Computed values

Q: What does r2SCAN give for Co₃Er₂Si₅ (space group C2/c)?
A: The total magnetic moment μ_tot excluding 4f electrons is 0.66 μB per formula unit, the magnetization excluding 4f moments is 0.053 T and the spin polarization P at E_F (%, excl. 4f moments) is -2.

Task: estimate the r2SCAN result for In₃CoTm₈ (space group P6₃mc).
Answer: total magnetic moment μ_tot excluding 4f electrons 0.00 μB per formula unit

Task: estimate the r2SCAN result for Fe₂TmO₄ (space group R3̄m).
Answer: total magnetic moment μ_tot excluding 4f electrons 0.00 μB per formula unit